crystal, space group, functional, result
FeRhCu, No. 107, r2SCAN meta-GGA, unit cell volume (6 atoms) 76.38 Å³; volume per atom 12.73 Å³
Mo2PdB3, No. 63, r2SCAN meta-GGA, unit cell volume (Z = 4) 247.2 Å³
Zr2Zn, I4/mmm, TPSS, unit cell volume 120.6 Å³; number of atoms in the cell 6
GaSiBO5, No. 63, r2SCAN meta-GGA, unit cell volume 296.0 Å³; number of formula units Z 4